{"formula": "TaWC2", "sg": "Imm2", "xc": "SevenNet-0 (machine-learned potential)", "unit-cell volume [Å³]": 88.76, "number of formula units Z": 2}
{"formula": "MoCrAs2", "sg": "Pmc21", "xc": "r2SCAN", "unit-cell volume (Z = 2) [Å³]": 130.2}
{"formula": "SnPb3Se4", "sg": "Pm-3m", "xc": "LDA", "unit-cell volume [Å³]": 213.1, "number of formula units Z": 1}
{"formula": "Nb2AuAl3", "sg": "P63/mmc", "xc": "r2SCAN", "unit-cell volume [Å³]": 191.5, "number of formula units Z": 2, "volume per atom [Å³]": 15.96}
{"formula": "Sn3GeO8", "sg": "C2/m", "xc": "PBEsol", "unit-cell volume [Å³]": 275.4, "number of formula units Z": 2}
{"formula": "Cu2Zn2O3", "sg": "Cmc21", "xc": "r2SCAN", "unit-cell volume (28 atoms) [Å³]": 337.4}
{"formula": "Ti4C3N", "sg": "Pm-3m", "xc": "SevenNet-0 (machine-learned potential)", "unit-cell volume (8 atoms) [Å³]": 80.04, "volume per atom [Å³]": 10.01}
{"formula": "Hf8Cu5Pb2", "sg": "I4/mmm", "xc": "r2SCAN", "unit-cell volume [Å³]": 571.8, "number of formula units Z": 2, "volume per atom [Å³]": 19.06}
{"formula": "lead oxalate", "sg": "C2/c", "xc": "r2SCAN+rVV10", "unit-cell volume [Å³]": 361.4, "number of atoms in the cell": 28}
{"formula": "Li4HfS4", "sg": "I-42m", "xc": "r2SCAN", "unit-cell volume (18 atoms) [Å³]": 393.0, "volume per atom [Å³]": 21.83}
{"formula": "HfTc2Si", "sg": "Fm-3m", "xc": "r2SCAN", "unit-cell volume [Å³]": 237.9, "number of atoms in the cell": 16}
{"formula": "Sc3Ru2Ga", "sg": "P4/mmm", "xc": "HSE12s", "unit-cell volume (Z = 1) [Å³]": 102.9, "volume per atom [Å³]": 17.14}